Calculated properties

Within r2SCAN, Ir₂NbTi₅ (P4̄m2, #115) is found to have a net moment per formula unit of 0.00 μB.
Within r²SCAN+rVV10, ZnNbVO6 (Cm) is found to have a net moment per formula unit of 0.00 μB.
HfCuRbTe₃ (Pnma, #62) was studied in HSE06, where its net moment per formula unit equals 0.00 μB.
Within r2SCAN, half-Heusler HfPtGe (F-43m) is found to have a net moment per formula unit of 0.00 μB.